When Y3Pt2Ga (P4/mmm) is calculated with HSE12s, the unit-cell volume is 131.6 Å³ and the number of atoms in the cell is 6.
We ran DFT (r2SCAN) on hexagonal LaCl3 (P63/m, No. 176) and found that its unit-cell volume is 214.7 Å³ and its number of formula units Z is 2.